{"compound": "GaAlB2As3P", "space_group": "Pm, #6", "method": "PET-OMat-S (machine-learned potential)", "cell volume [Å³]": 144.2, "number of formula units Z": 1}
{"compound": "AgLaI4", "space_group": "Pmc21, #26", "method": "PET-MAD-S 1.6 (machine-learned potential)", "cell volume (Z = 2) [Å³]": 475.5, "volume per atom [Å³]": 39.63}
{"compound": "NaCaTlSi", "space_group": "F-43m, #216", "method": "rev-vdW-DF2", "cell volume (16 atoms) [Å³]": 392.6, "volume per atom [Å³]": 24.54}
{"compound": "Pt5In2", "space_group": "Cccm, #66", "method": "PET-MAD-S 1.6 (machine-learned potential)", "cell volume [Å³]": 479.3, "number of atoms in the cell": 28, "volume per atom [Å³]": 17.12}